DFT results

[r²SCAN] CaNbO3 (Pnma): mean linear CTE at room temperature = 8.3 ×10⁻⁶ K⁻¹, mean coefficient of linear thermal expansion from 300 to 1000 K = 9.6 ×10⁻⁶ K⁻¹, αL (full QHA, 300 K) = 8.7 ×10⁻⁶ K⁻¹, mode-averaged Grüneisen parameter ⟨γ⟩ at room temperature = 1.59, (∂P/∂T)_V at room temperature = 4.4 MPa/K, zero-point volume expansion = 0.67 % of volume
[HSE06+SOC] NaCdSb (Pnma), holes: maximum PF/τ at room temperature with a Seebeck coefficient of at least 100 μV/K in magnitude = 4.3 ×10¹⁰ W/(m K² s)
[r²SCAN] ZrAl8C7 (R-3m): ωp = 0.57 eV, RMS Fermi velocity = 1.65 ×10⁵ m/s, ρλ = 303 ×10⁻¹⁶ Ω m², minimum plasma frequency = 0.20 eV, maximum Drude plasma frequency = 0.68 eV, ρ × λ (best axis) = 218 ×10⁻¹⁶ Ω m²
[r2SCAN+rVV10 shifted to the HSE06 gap] BaSbSe2F (P-1): computed offset of the absorption onset above the band gap = 0.28 eV, energy at which direct absorption first reaches 10 per micrometre = 2.45 eV, 589 nm absorption coefficient due to k-conserving transitions = 0.00 per μm, ideal solar cell efficiency for a 0.5 μm thick absorber with direct absorption only = 16.5 %
[r²SCAN] Ba3Zn4Sn2 (C2/m): G = 20.9 GPa, Young's modulus = 52.6 GPa, Poisson ratio (ν) = 0.26, volumetric mass density = 5.47 g/cm3, modulus of hydrostatic compression = 35.8 GPa, universal anisotropy index A^U = 0.68
[r2SCAN+SOC] Ba5Sb4 (Cmce), hole transport (remark: The undoped crystal's own electrons and holes change the coefficient by 10 μV/K or more up to 10¹⁹ per cm³ at 600 K and up to 10²⁰ at 900 K, and the second set's often at heavier doping and lower temperature too. Those values hang on the gap, and on giving electrons and holes the same relaxation time. r2SCAN usually makes a gap too narrow. HSE06 gives these bands a gap of 0.69 eV): S at carrier concentration 1e+18 cm⁻³ and T = 300 K = 476 uV/K, S at carrier concentration 1e+19 cm⁻³ and T = 300 K = 282 uV/K, S at carrier concentration 1e+20 cm⁻³ and T = 300 K = 117 uV/K, S at carrier concentration 1e+21 cm⁻³ and T = 300 K = 1 uV/K
[r2SCAN+U] delafossite cuprous ferrite, at T = 600 K: median MFP of heat-carrying phonons = 29 nm, median phonon group velocity (heat-carrying modes) = 3.8 km/s, median phonon lifetime (heat-carrying modes) = 7.7 ps
[r²SCAN] MgVRhIr (P4mm): E_f = -0.53 eV atom⁻¹
[r2SCAN+rVV10] MgZnSn2As4 (I-4): Zn quadrupolar coupling magnitude = 1.33 MHz, highest NQR transition frequency for Zn = 0.399 MHz, electric field gradient Vzz at As = -19.8 ×10²¹ V/m², (Vxx − Vyy)/Vzz at the As site = 0.58, As quadrupolar coupling magnitude = 149 MHz, highest NQR transition frequency for As = 78.5 MHz
[r²SCAN] VMn2Si6 (C222): V/N = 11.8 Å³ per atom
[LDA] IrPdHf2 (Fm-3m): electronic DOS in a window of about ±0.2 eV centered on the Fermi energy = 0.795 states/eV per atom, Fermi velocity averaged over the Fermi surface = 4.813 10⁵ m/s
[HSE12] antiperovskite rubidium auride oxide: computed largest gap near EF = 1.371 eV, computed energy of the lowest unoccupied state relative to the highest occupied state = 1.371 eV
[r2SCAN+rVV10] Pb2Te3 (C2/c): pressure coefficient of the band gap dE_g/dP = -85.1 meV/GPa, computed ∂Eg/∂(ln V) = 2.57 eV, computed dE_g^dir/d ln V = 2.01 eV, modulus of hydrostatic compression = 30.2 GPa
[r²SCAN] Pd3ZnSb8 (R-3): reflectance at a wavelength of 450 nm = 64 %, reflectance at a wavelength of 550 nm = 62 %, reflectance at a wavelength of 633 nm = 61 %, reflectance at a wavelength of 650 nm = 60 %
[r²SCAN] AlBP2 (R3m), on the lattice of AlBAs2: incompressibility = 62 GPa
[r²SCAN] LaYAlGe (Amm2): electric field gradient Vzz at La = 2.40 ×10²¹ V/m², (Vxx − Vyy)/Vzz at the La site = 0.17, La quadrupolar coupling magnitude = 11.9 MHz, highest NQR transition frequency for La = 2.55 MHz, electric field gradient Vzz at Y = -2.31 ×10²¹ V/m², (Vxx − Vyy)/Vzz at the Y site = 0.71